First-principles data

Formula; Space group; Case; Method; Formation energy with the Fermi level at midgap [eV]
ZnBeTe₂; Pmn2₁; Li atom occupying a Be lattice site, in the growth limit that most favours this defect; r2SCAN+rVV10 with HSE06 band edges; -0.25
2H-WSe2; P63/mmc; As on Se's site, in the growth that favours it most; r2SCAN+rVV10 with HSE06 band edges; 0.25
NbRhGe; F4̄3m; Al atom occupying a Ge lattice site, in the growth limit that most favours this defect; r2SCAN with HSE06 band edges; 1.28
Cu₃Ga₃Te₄Se₂; C2; F atom occupying a Se lattice site, 2a site (0, 0.25, 0), most favorable growth conditions for the defect; r2SCAN+rVV10 with HSE06 band edges; 1.87